Formula & Symmetry & System & Theory & Remark & Energy of H2's fragments side by side in r2SCAN [eV] \\
\hline
La5InSe4 & I4/m & (310) surface & DFT-r2SCAN & on (310), nearest to In & -0.51 \\